Computed values

* orthorhombic TiTaO$_{4}$ (Cmmm): GGA-PBEsol total magnetic moment 0.63 μB per formula unit
* Li3Ni3MnO8 (C2/m): r²SCAN total magnetic moment 6.0 μB per formula unit
* tetragonal Ti$_{2}$Co$_{2}$NiCuIn$_{2}$ (P$\bar{4}$m2): r²SCAN total magnetic moment 2.77 μB per formula unit
* V7Ru5Pd4 (P4mm): r²SCAN total magnetic moment 0.58 μB per formula unit
* rhombohedral TlInI$_{2}$ (R$\bar{3}$m): HSE06+D3 total magnetic moment 0.00 μB per formula unit
* trigonal NiCuAl$_{3}$ (P3m1): GGA-PBEsol total magnetic moment 0.00 μB per formula unit
* InNbO2Cl2 (Amm2): vdW-DF-cx total magnetic moment 0.00 μB per formula unit
* trigonal Ba$_{3}$ONBr (P3m1): r²SCAN+rVV10 total magnetic moment 0.00 μB per formula unit
* Mn3Sn (P63/mmc): GGA-PBE (remark: other calculations of this phase find no net moment) total magnetic moment 5.15 μB per formula unit
* monoclinic PON (Cc): HSE total magnetic moment 0.00 μB per formula unit
* Cs1 Mo1 N16 Si8 Ta3 (Pmm2, no. 25): r²SCAN (remark: the magnetic order is undecided) total magnetic moment 0.44 μB per formula unit
* Ni2BiVO6 (Cmcm): r²SCAN total magnetic moment 0.00 μB per formula unit